With HSE06, we obtain for NbRb$_{3}$Te$_{3}$Se [R3m] a calculated E$_{g}$ (direct) of 1.85 eV, a calculated band gap including spin-orbit coupling of 1.73 eV and a calculated min. direct gap (incl. SOC) of 1.73 eV.
Calculations on Ba$_{6}$Te$_{5}$S [C2/m] with HSE06 yield a calculated E$_{g}$ (direct) of 2.65 eV, a calculated band gap including spin-orbit coupling of 2.06 eV and a calculated min. direct gap (incl. SOC) of 2.45 eV.
With r2SCAN+rVV10, we obtain for CdHg$_{2}$K$_{2}$Te$_{4}$ [C2/m] a calculated E$_{g}$ (direct) of 1.00 eV and a calculated band gap including spin-orbit coupling of 0.70 eV.
With HSE06, we obtain for Ba2YWO6 [C2/m] a calculated E$_{g}$ (direct) of 0.93 eV.
With r2SCAN+rVV10, we obtain for C$_{16}$H$_{13}$BrOS [Cc] a calculated E$_{g}$ (direct) of 1.86 eV.
With HSE06, we obtain for KNa2Zn2F7 [I4/mmm] a calculated E$_{g}$ (direct) of 7.42 eV and a calculated band gap including spin-orbit coupling of 6.43 eV.
With r2SCAN, we obtain for GaYRb$_{2}$Si$_{4}$O$_{12}$ [C2/c] a calculated E$_{g}$ (direct) of 4.93 eV.
With HSE06, we obtain for cubic perovskite thallium manganese trichloride a calculated E$_{g}$ (direct) of 5.20 eV.
With r2SCAN+U, we obtain for ZnNiSi2O6 [C2/c] a calculated E$_{g}$ (direct) of 4.16 eV.
With GW (G0W0 from r2SCAN), we obtain for LiSbS$_{2}$ [C2/c] a calculated E$_{g}$ (direct) of 1.30 eV, a QP weight at the VBM of 0.76, a QP renormalization factor Z$_{CBM}$ of 0.78, a calculated band gap including spin-orbit coupling of 1.19 eV and a calculated min. direct gap (incl. SOC) of 1.19 eV.
With r2SCAN+rVV10, we obtain for SiOF2 [Pbcm] a calculated E$_{g}$ (direct) of 7.26 eV.
With HSE06, we obtain for C$_{28}$H$_{24}$CoN$_{6}$O$_{8}$ [P$\bar{1}$] a calculated E$_{g}$ (direct) of 3.52 eV.